Task: estimate the r2SCAN result for Pb4Ga4GeS12 in P-421c.
Answer: unit cell volume 1014 Å³ and number of formula units Z 2

Q: What does PET-OMat-S (machine-learned potential) give for tetragonal PbHgSeTe in No. 99?
A: The unit cell volume (8 atoms) is 245.0 Å³.

Q: What does rev-vdW-DF2 give for orthorhombic titanium(III) oxyfluoride in No. 31?
A: The unit cell volume is 69.30 Å³, the number of formula units Z is 2 and the volume per atom is 11.55 Å³.

Task: estimate the r2SCAN result for tetragonal FeCo4Zn2Sn in No. 123 (remark: doubtful).
Answer: unit cell volume 99.00 Å³ and number of formula units Z 1

Task: estimate the r2SCAN result for cubic Sr2PtGeO6 in No. 225.
Answer: unit cell volume 470.8 Å³ and number of formula units Z 4

Task: estimate the AM05 result for tetragonal BaLiN in No. 107.
Answer: unit cell volume (Z = 2) 114.6 Å³ and volume per atom 19.10 Å³

Task: estimate the PET-OMAD-S (machine-learned potential) result for orthorhombic TiVGe4 in No. 22.
Answer: unit cell volume (Z = 4) 356.6 Å³

Task: estimate the EAM (force field) result for orthorhombic CoPd2Ni in No. 47.
Answer: unit cell volume 52.62 Å³ and number of atoms in the cell 4

Q: What does PET-OMAD-S (machine-learned potential) give for monoclinic Ge11Si3 in No. 8?
A: The unit cell volume (28 atoms) is 618.2 Å³ and the volume per atom is 22.08 Å³.

Task: estimate the r2SCAN result for tetragonal HgIn4As5 in No. 82.
Answer: unit cell volume 568.0 Å³ and number of atoms in the cell 20

Q: What does r2SCAN+U give for NaMnVO4 in Cmcm?
A: The unit cell volume (Z = 4) is 348.6 Å³ and the volume per atom is 12.45 Å³.

Q: What does r2SCAN give for tetragonal Na2LiBe2H7 in No. 113?
A: The unit cell volume (24 atoms) is 242.6 Å³ and the volume per atom is 10.11 Å³.

Q: What does PBEsol give for SnGeBi4Se8 in R3m?
A: The unit cell volume (hexagonal axes, 42 atoms) is 1300 Å³.

Q: What does r2SCAN give for rhombohedral indium oxide in No. 160?
A: The unit cell volume (hexagonal axes, Z = 3) is 202.5 Å³.

Q: What does MACE-MPA-0 (machine-learned potential) give for monoclinic Pd8AuGe2 in No. 12?
A: The unit cell volume (Z = 2) is 345.6 Å³.

Task: estimate the r2SCAN result for orthorhombic Pd5Ga3 in No. 65.
Answer: unit cell volume 233.1 Å³ and number of atoms in the cell 16

Task: estimate the HSE06+D3 result for orthorhombic LuScO2BrCl in No. 25.
Answer: unit cell volume (Z = 1) 127.4 Å³

Task: estimate the PBE+D3(BJ) result for tetragonal Bi2Sr2CdCu2O8 in No. 139.
Answer: unit cell volume (Z = 2) 431.4 Å³

Task: estimate the r2SCAN+U result for cubic K2TiIrO6 in No. 225.
Answer: unit cell volume (Z = 4) 471.6 Å³ and volume per atom 11.79 Å³

Q: What does HSE06 give for cubic erbium titanate in No. 227?
A: The unit cell volume (Z = 8) is 1003 Å³ and the volume per atom is 11.40 Å³.

Q: What does r2SCAN give for Sc5ZrCo4 in P4/mmm?
A: The unit cell volume is 179.2 Å³ and the number of atoms in the cell is 10.

Task: estimate the r2SCAN result for monoclinic Be2CdSe3 in No. 9.
Answer: unit cell volume (Z = 4) 490.9 Å³

Q: What does PBEsol give for rhombohedral NaCdTeI in No. 160?
A: The unit cell volume (hexagonal axes) is 372.3 Å³ and the number of formula units Z is 3.

Q: What does PBE give for tetragonal InAl2N3 in No. 119?
A: The unit cell volume (12 atoms) is 147.0 Å³.